DFT results

At the r2SCAN meta-GGA level, orthorhombic Ta3InC (Cmcm, no. 63) shows a total DOS at the Fermi energy calculated with SOC of 0.33 per eV per atom. At the r2SCAN meta-GGA level, cubic SmPt4In (F-43m, no. 216) shows a total DOS at the Fermi energy calculated with SOC of 0.51 per eV per atom. At the r2SCAN+rVV10 level, monoclinic SnBi (C2/m, no. 12) shows a total DOS at the Fermi energy calculated with SOC of 0.48 per eV per atom. At the r2SCAN meta-GGA level, CaIr2Si2 (I4/mmm) shows a total DOS at the Fermi energy calculated with SOC of 0.26 per eV per atom and a cohesion energy calculated with SO coupling of 5.83 eV atom⁻¹. At the r2SCAN meta-GGA level, orthorhombic V6WFe (Amm2, no. 38) shows a total DOS at the Fermi energy calculated with SOC of 0.88 per eV per atom and a cohesion energy calculated with SO coupling of 5.03 eV atom⁻¹. According to r2SCAN meta-GGA, cubic HfZrMnIr (F-43m, no. 216) has a total DOS at the Fermi energy calculated with SOC of 0.19 per eV per atom and a cohesion energy calculated with SO coupling of 5.86 eV atom⁻¹. According to r2SCAN+rVV10, rhombohedral BaSn3As3 (R-3, no. 148) has a total DOS at the Fermi energy calculated with SOC of 0.13 per eV per atom. According to r2SCAN meta-GGA, tetragonal MgIr4B4 (P4_2/n, no. 86) has a total DOS at the Fermi energy calculated with SOC of 0.46 per eV per atom and a cohesion energy calculated with SO coupling of 6.13 eV atom⁻¹. At the r2SCAN meta-GGA level, tetragonal Pt4Cu3Si (I4/mmm, no. 139) shows a total DOS at the Fermi energy calculated with SOC of 0.34 per eV per atom and a cohesion energy calculated with SO coupling of 4.96 eV atom⁻¹. At the r2SCAN meta-GGA level, cubic CaPt4Au (F-43m, no. 216) shows a total DOS at the Fermi energy calculated with SOC of 0.74 per eV per atom. According to r2SCAN+rVV10, BiSbTe2 (P3m1) has a total DOS at the Fermi energy calculated with SOC of 0.05 per eV per atom. At the r2SCAN meta-GGA level, rhombohedral Ba6Rh2PtAu (R3, no. 146) shows a total DOS at the Fermi energy calculated with SOC of 0.69 per eV per atom.